Q: What does r2SCAN+U give for rhombohedral Ce₃UO₈ (R-3m)?
A: The reflectivity at 450 nm is 26 %, the reflectivity at 550 nm is 20 %, the reflectivity at 633 nm is 18 % and the reflectivity at 650 nm is 18 %.